DFT results

At the DFT-r2SCAN level, Rh<sub>4</sub>SrSi<sub>3</sub> [P4/mmm, no. 123] shows a N_4d(E<sub>F</sub>) of Sr in states/(eV·Sr atom) of 0.28, a N_4d(E<sub>F</sub>) of Rh in states/(eV·Rh atom) of 0.31 and a N_3p(E<sub>F</sub>) of Si in states/(eV·Si atom) of 0.24.

According to r2SCAN+rVV10, P42/nmc HfO2(001) on P-421m BaS3(001) has an ideal work of separation (W<sub>sep</sub>) of 0.56 J/m^2, a shortest nearest-neighbor distance across the interface of 2.50 Å and an interface dipole potential of 0.43 eV.